Q: What does Boltzmann equation in r2SCAN give for As2CaMg2 [P-3m1, No. 164]?
A: The coherence fraction κ_C/(κ_P + κ_C) at 300 K from r2SCAN BTE calculations is 1 %, the isotropic average of the lattice thermal conductivity tensor at 300 K (Boltzmann transport, r2SCAN meta-GGA) is 6.89 W/mK, the κ_ph anisotropy ratio (max/min, 300 K, r2SCAN-BTE) is 1.23, the lattice thermal conductivity along the least conductive direction at 300 K (BTE, r2SCAN) is 5.98 W/mK, the r2SCAN Boltzmann-equation mean phonon linewidth relative to frequency at 300 K is 1.0 % and the lattice contribution to the thermal conductivity κ_lat (300 K, 50 nm grains, r2SCAN) is 4.1 W/mK.

Task: estimate the Boltzmann equation in r2SCAN result for yavapaiite-type BaGeO8P2.
Answer: coherence fraction κ_C/(κ_P + κ_C) at 300 K from r2SCAN BTE calculations 7 %, directionally averaged lattice contribution to the thermal conductivity at 300 K (DFT, r2SCAN) 3.47 W/mK, κ_ph anisotropy ratio (max/min, 300 K, r2SCAN-BTE) 2.32, lattice thermal conductivity along the least conductive direction at 300 K (BTE, r2SCAN) 2.22 W/mK and r2SCAN Boltzmann-equation mean phonon linewidth relative to frequency at 300 K 2.2 %

Q: What does Boltzmann equation in r2SCAN give for K2PtS2 [Immm, No. 71]?
A: The coherence fraction κ_C/(κ_P + κ_C) at 300 K from r2SCAN BTE calculations is 3 %, the directionally averaged lattice contribution to the thermal conductivity at 300 K (DFT, r2SCAN) is 3.86 W/mK, the κ_ph anisotropy ratio (max/min, 300 K, r2SCAN-BTE) is 4.59, the lattice thermal conductivity along the least conductive direction at 300 K (BTE, r2SCAN) is 1.75 W/mK and the r2SCAN Boltzmann-equation mean phonon linewidth relative to frequency at 300 K is 2.0 %.